Computed values

| Formula | Space group | System | Theory | Remark | Result | experimental value |
|---|---|---|---|---|---|---|
| benitoite-type BaSi4O9 | - | Fe atom occupying a Si lattice site (Fe_Si), 2c site (1/3, 2/3, 0) | r2SCAN with HSE06 band edges | - | ZPL energy for electron capture by the +1 charge state 4.80 eV; reorganisation energy λ for electron capture by a centre of charge +1 0.75 eV; mean phonon energy E_ph for capture of an electron by the +1 charge state 106 meV; lower limit of the Huang-Rhys parameter for electron capture at q = +1 7.1; classical barrier for nonradiative electron capture in the +1 charge state 5.45 eV; PL peak position for radiative electron capture by the +1 charge state 4.05 eV | - |
| Pd2Pt | No. 139 | - | r2SCAN meta-GGA | - | fractional change in magnetic moment per fractional change in volume 1.39 | - |
| BeZnGe2As4 | No. 82 | Al atom occupying a Zn lattice site (Al_Zn) | HSE06 hybrid DFT | - | transition level ε(0/+) measured from the VBM 1.28 eV; transition level ε(0/+) measured down from the CBM 0.02 eV | - |
| Ba6Bi2SbP | P21/c | - | r2SCAN+rVV10 | - | size of the Sb NMR quadrupolar coupling C_Q 103 MHz; highest nuclear quadrupole resonance frequency of antimony 30.1 MHz; P-site V_zz 1.55 ×10²¹ V/m²; phosphorus electric field gradient (EFG) asymmetry parameter 0.48 | - |
| Rb2GaWF6 | Fm-3m | - | r2SCAN+U | - | formation energy relative to the convex hull 260 meV atom⁻¹; theoretical density 4.85 g/cm3 | - |
| HfMn6GaGe5 | No. 183 | - | r2SCAN meta-GGA | - | Hf-site V_zz -6.69 ×10²¹ V/m²; hafnium electric field gradient (EFG) asymmetry parameter 0.00; size of the Hf NMR quadrupolar coupling C_Q 545 MHz; highest nuclear quadrupole resonance frequency of hafnium 117 MHz; Ga-site V_zz -1.18 ×10²¹ V/m²; gallium electric field gradient (EFG) asymmetry parameter 0.00 | - |
| C3H10Br3HgN | No. 14 | - | r2SCAN+rVV10 | - | electron occupation of the 2p subshell per nitrogen atom 2.9; centre of gravity of the occupied N 2p states with respect to the top of the valence band -6.76 eV; electron occupation of the 1s subshell per hydrogen atom 0.6; centre of gravity of the occupied H 1s states with respect to the top of the valence band -5.15 eV; electron occupation of the 5d subshell per mercury atom 10; centre of gravity of the occupied Hg 5d states with respect to the top of the valence band -5.37 eV | - |
| Zr4Ti2NbBi | No. 38 | - | HSE06 hybrid DFT | - | incompressibility 108 GPa | - |
| Bi3O3(AsO4) | No. 160 | - | r2SCAN meta-GGA | - | electron occupation of the 4p subshell per arsenic atom 1.2; centre of gravity of the occupied As 4p states with respect to the top of the valence band -5.21 eV; electron occupation of the 2p subshell per oxygen atom 5.0; centre of gravity of the occupied O 2p states with respect to the top of the valence band -2.72 eV | - |
| Ta2Co3Ni2 | No. 12 | - | r2SCAN meta-GGA | - | G-modulus 87.2 GPa; Young's modulus 226 GPa; Poisson's ratio 0.30; theoretical density 12.5 g/cm3; B 180 GPa; universal anisotropy index A^U 1.7 | - |
| cubic Mg2Ge | - | - | SCAN | - | calculated minimum vertical band gap 1.537 eV | smallest direct gap = 1.6 eV (fluorite, Γ15 to Γ1 transition, from optical spectra) |
| SmCoSb3 | No. 57 | - | r2SCAN meta-GGA | - | Co-site V_zz 1.75 ×10²¹ V/m²; cobalt electric field gradient (EFG) asymmetry parameter 0.69; size of the Co NMR quadrupolar coupling C_Q 17.8 MHz; highest nuclear quadrupole resonance frequency of cobalt 3.62 MHz | - |
| Co2MnO6 | No. 2 | - | r2SCAN+U+rVV10 | - | size of the Mn NMR quadrupolar coupling C_Q 17.2 MHz; highest nuclear quadrupole resonance frequency of manganese 4.86 MHz | - |
| Y5Fe2S2 | No. 63 | - | r2SCAN meta-GGA | - | average atomic basin volume of yttrium from Bader analysis 18.8 Å³; average atomic basin volume of iron from Bader analysis 24.5 Å³; average atomic basin volume of sulfur from Bader analysis 27.8 Å³ | - |
| WHf3O8 | No. 187 | - | r2SCAN+rVV10 | without LO-TO splitting | ω_max(Γ) 733 cm-1 | - |
| HfTiS4 | No. 74 | - | HSE06 hybrid DFT | doubtful: it includes the strain energy of another functional's geometry | E_mix (ref. TiS2 and HfS2, both Fd-3m) 11.02 meV atom⁻¹ | - |
| δ-MoN | No. 186 | - | r2SCAN meta-GGA | - | ρλ figure of merit along the worst transport axis 18.6 ×10⁻¹⁶ Ω m² | - |
| Sc3Ni3Al | No. 63 | - | r2SCAN meta-GGA | the crystal is unstable | energy release (−ΔE) on reactive uptake of H2 2.15 eV per molecule | - |
| TiFeRuSi | F-43m | interstitial H, in the growth that favours it most | r2SCAN with HSE06 band edges | - | defect formation energy ΔH_D,q (q = +1, E_F = E_V) 1.46 eV; defect formation energy ΔH_D,q (q = 0, E_F = E_V) 2.83 eV | - |
| Sc4AsPS2 | No. 10 | - | r2SCAN meta-GGA | - | reflectivity (450 nm) 32 %; reflectivity (550 nm) 27 %; reflectivity (633 nm) 23 %; reflectivity (650 nm) 22 % | - |
| Ti2RuAu | No. 123 | Ta atom occupying a Ti lattice site (Ta_Ti), sublattice concentration 1/16 | r2SCAN+SOC | - | DOS within ~0.4 eV of E_F 0.770 states/eV per atom | - |
| Ca2ScAg2 | No. 127 | - | r2SCAN meta-GGA | - | reflectivity (450 nm) 69 %; reflectivity (550 nm) 66 %; reflectivity (633 nm) 64 %; reflectivity (650 nm) 64 % | - |
| Pd3Si | C2/m | - | r2SCAN meta-GGA | - | incompressibility 163 GPa | - |
| Ba2Pt2Sb | C2/c | - | r2SCAN+rVV10 | - | ⟨ε_2^inter⟩ (800–2500 nm) 16 | - |